Calculated properties

r2SCAN meta-GGA gives Cs2RbScF6 (space group Fm-3m, cubic) a conventional cell volume of 823.2 Å³, a number of atoms in the cell of 40 and a volume per atom of 20.58 Å³.
r2SCAN meta-GGA gives Ca2Cu4ZnGe3 (space group P-4m2, tetragonal) a conventional cell volume (Z = 1) of 170.8 Å³.
PET-MAD-S 1.6 (machine-learned potential) predicts that Ti4MoAl (space group P4/mmm, tetragonal) has a conventional cell volume of 99.37 Å³ and a number of formula units Z of 1.
r²SCAN0 predicts that K2HoF5 (space group Pnma) has a conventional cell volume (32 atoms) of 499.2 Å³.
DFT (PBEsol) gives Sn3C5 (space group P-43m, cubic) a conventional cell volume of 102.3 Å³, a number of atoms in the cell of 8 and a volume per atom of 12.79 Å³.
DFT (PBE) gives SnSi7 (space group P-43m, cubic) a conventional cell volume of 176.9 Å³, a number of atoms in the cell of 8 and a volume per atom of 22.11 Å³.
WC gives TaZn (space group P4/mmm, tetragonal) a conventional cell volume of 30.70 Å³, a number of atoms in the cell of 2 and a volume per atom of 15.35 Å³.
r²SCAN+rVV10 predicts that Pb2TeCl2 (space group P-3m1, trigonal) has a conventional cell volume of 154.6 Å³ and a number of formula units Z of 1.
MACE-MPA-0 (machine-learned potential) predicts that Cu3AgSO (space group R3m, rhombohedral) (remark: doubtful: it relaxed to a cell whose proportions differ from the given one's by over 8%) has a conventional cell volume (hexagonal axes) of 317.9 Å³, a number of atoms in the cell of 18 and a volume per atom of 17.66 Å³.
r2SCAN meta-GGA gives InGaN2 (space group I-42d) a conventional cell volume of 213.1 Å³ and a number of atoms in the cell of 16.
r2SCAN meta-GGA predicts that KCo2P2 (space group I4/mmm, tetragonal) has a conventional cell volume of 175.1 Å³ and a number of formula units Z of 2.
r²SCAN+U predicts that Sr10CuFe4O20 (space group I4/m, tetragonal) has a conventional cell volume of 919.1 Å³ and a number of formula units Z of 2.
r2SCAN meta-GGA gives Mg2RhGe2 (space group P4/mbm, tetragonal) a conventional cell volume of 170.2 Å³ and a number of formula units Z of 2.
r2SCAN meta-GGA predicts that Ga2PN (space group Pmc21, orthorhombic) has a conventional cell volume (Z = 2) of 123.1 Å³.
PBE+D3(BJ) predicts that CaPbSn2O6 (space group Pmm2, orthorhombic) has a conventional cell volume (Z = 1) of 139.2 Å³.
PET-MAD-S 1.6 (machine-learned potential) predicts that ZrSnS2Se2 (space group Cm, monoclinic) has a conventional cell volume of 611.9 Å³, a number of atoms in the cell of 24 and a volume per atom of 25.50 Å³.